* monoclinic ZrO2 [P21/c], Mg_{Zr}–Ga_{Zr} complex: r²SCAN (remark: the host may rearrange around Ga_Zr–Mg_Zr(-1)) (-/3-) level relative to the valence band maximum 1.06 eV